Simulation summary

DFT-PBEsol run on Au2Al2SeS3 (P1) finished: unit cell volume = 154.5 Å³, number of formula units Z = 1
r2SCAN+rVV10 run on Ga5Zn3Ca2 (P-4m2) finished: unit cell volume = 186.5 Å³, number of formula units Z = 1, volume per atom = 18.65 Å³
PET-OMat-S (machine-learned potential) run on TiMoMgC (P63mc) finished: unit cell volume = 118.0 Å³, number of atoms in the cell = 8
DFT-r2SCAN run on Ni4SiB (P-6) finished: cell volume V (18 atoms) = 174.6 Å³, volume per atom = 9.700 Å³
r2SCAN+D3(BJ) run on Cd2Zn3S5 (Cm) finished: unit cell volume = 427.1 Å³, number of atoms in the cell = 20
BEEF-vdW run on rock-salt SnTe (Fm-3m) finished: cell volume V = 272.7 Å³, number of formula units Z = 4
DFT (LDA) run on InCd2Pt (P4/mmm) finished: volume of the conventional unit cell (4 atoms) = 72.20 Å³
PET-OMAD-S (machine-learned potential) run on Ta5W (Cmmm) finished: volume of the unit cell = 207.5 Å³, number of formula units Z = 2
SevenNet-0 (machine-learned potential) run on Pb2NCl (R-3m) finished: conventional cell volume (hexagonal axes) = 280.5 Å³, number of atoms in the cell = 12
DFT-PBEsol run on VAg3S2Te2 (Cmm2) finished: cell volume V (16 atoms) = 441.0 Å³, volume per atom = 27.57 Å³
DFT-r2SCAN run on HfLaNS2 (Pnma) finished: conventional cell volume (Z = 4) = 393.0 Å³, volume per atom = 19.65 Å³
PBE+D3(BJ) run on Ga7InS8 (P3m1) finished: unit-cell volume (16 atoms) = 355.4 Å³
PET-MAD-S 1.6 (machine-learned potential) run on AlGa4P5 (Imm2) finished: unit-cell volume = 405.8 Å³, number of formula units Z = 2
GFN1-xTB (tight binding) run on GeSi7C2 (Cm) finished: volume of the conventional unit cell = 358.3 Å³, number of formula units Z = 2
MEAM (force field) run on CoV3 (Pm-3n) finished: unit-cell volume = 103.4 Å³, number of formula units Z = 2
DFT-PBEsol run on alpha-PbO2-type tin(IV) oxide (Pbcn) finished: cell volume = 143.2 Å³, number of formula units Z = 4
DFT-r2SCAN run on LuN6 (P63/m) finished: unit cell volume (Z = 2) = 215.2 Å³
DFT-r2SCAN run on TaZr26Hf27N54 (P-1) finished: unit-cell volume = 1275 Å³, number of formula units Z = 1, volume per atom = 11.81 Å³
DFT-PBEsol run on ditantalum silicide (I4/mcm) finished: volume of the conventional unit cell (12 atoms) = 190.4 Å³, volume per atom = 15.86 Å³
DFT-r2SCAN run on SnPbAg2Cl6 (R3) finished: unit cell volume (hexagonal axes) = 839.1 Å³, number of atoms in the cell = 30
DFT-PBEsol run on CaO6Br2 (C2/c) finished: conventional cell volume = 535.5 Å³, number of formula units Z = 4
r2SCAN+U run on UFeSr2O6 (P21/c) finished: unit cell volume (Z = 2) = 280.8 Å³
r2SCAN+rVV10 run on VNb3Se8 (R3m) finished: cell volume V (hexagonal axes) = 797.0 Å³, number of atoms in the cell = 36
rMS-RPBEl run on ZnSr2BaTe4 (P2/m) finished: cell volume (8 atoms) = 306.2 Å³, volume per atom = 38.28 Å³